AgSbF$_6$ (R-3) | QSGW | calculated smallest direct gap: 7.120 eV
Ge5F12 (P21/c) | r2SCAN+rVV10 | elastic tensor component C$_{46}$: -0.2 GPa
HfPd (Pnma) | r²SCAN | shear modulus μ: 34 GPa | Young's modulus: 96 GPa
Rb$_3$Tb$_2$TmTe$_6$ (C2/m) | HSE06 (remark: 4f levels left out) | calculated E$_{gap}$: 1.95 eV
Ir$_3$CuAl$_3$ (R3m), constrained to the Ni$_3$CuAl$_3$ lattice | r²SCAN | density of states within about 0.2 eV of the Fermi energy: 0.529 states/eV per atom
SrFeF$_5$ (P2$_1$/c) | r2SCAN+U | average volume of strontium atoms by Bader partitioning: 16.4 Å^3 | average volume of iron atoms by Bader partitioning: 7.3 Å^3 | average volume of fluorine atoms by Bader partitioning: 14.0 Å^3
Cs3Rb2NpS6 (C2/m) | r2SCAN+rVV10 | calculated minimum direct band gap: 0.63 eV | calculated E$_g$^SOC: 0.47 eV
La$_4$SiPSe$_2$ (P2/m) | r2SCAN+rVV10 | ε$_2$^inter(0.5 eV): 1.3 | ε$_2$^inter(0.75 eV): 1.1 | ε$_2$^inter(1 eV): 2.8 | ε$_2$^inter(1.25 eV): 6.7 | ε$_2$^inter(1.5 eV): 7.1 | ε$_2$^inter(2 eV): 5.2